Computed values

monoclinic Ni-Au-In compound NiAu5In4 (#12) by r²SCAN -> unit cell volume 408.4 Å³, number of atoms in the cell 20
cubic Cr3RhN (chromium rhodium nitride) (#221) by LDA -> unit cell volume 52.15 Å³, number of atoms in the cell 5
orthorhombic RhPd3Ge2 (rhodium palladium germanide) (#26) by r²SCAN -> unit cell volume (Z = 2) 176.8 Å³
orthorhombic Zn2BeO3 (zinc beryllium oxide) (#36) by HSE06 -> unit cell volume 237.4 Å³, number of atoms in the cell 24, volume per atom 9.890 Å³
monoclinic Cs2V4O11 (cesium vanadium oxide) (#5) by r²SCAN+rVV10 -> unit cell volume (34 atoms) 506.6 Å³
cubic Pd-Hg compound PdHg4 (#229) by r²SCAN+rVV10 -> unit cell volume (10 atoms) 241.7 Å³
orthorhombic Mo-Ni-Ir compound MoNiIr2 (#59) by r²SCAN -> unit cell volume 108.6 Å³, number of atoms in the cell 8
NiPt3Si (Pmma) by r²SCAN -> unit cell volume 145.1 Å³, number of formula units Z 2
cubic trizinc diantimonide (Zn3Sb2) (#224) by PBEsol -> unit cell volume (Z = 2) 242.0 Å³
orthorhombic V-Pd-Pt compound VPdPt (#42) by r²SCAN -> unit cell volume 684.2 Å³, number of atoms in the cell 48
trigonal MgCdHg2Te4 (magnesium cadmium mercury telluride) (#156) by PET-OMAD-S+D3(BJ) (machine-learned potential) -> unit cell volume (8 atoms) 263.5 Å³
CdHgZn2S4 (P-42m) by HSE06 -> unit cell volume 181.4 Å³, number of formula units Z 1
orthorhombic CrMnTe2 (chromium manganese telluride) (#44) by MACE-MPA-0 (machine-learned potential) -> unit cell volume (16 atoms) 374.1 Å³
pyrochlore Mn2Sc2O7 by r²SCAN -> unit cell volume 878.2 Å³, number of atoms in the cell 88
monoclinic Mg-Y-Lu-Co compound Mg3Y2Lu2Co2 (#10) by r²SCAN -> unit cell volume (Z = 1) 208.0 Å³
hexagonal indium monotelluride (InTe) (#187) by PET-MAD-S 1.6+D3(BJ) (machine-learned potential) -> unit cell volume (Z = 4) 281.9 Å³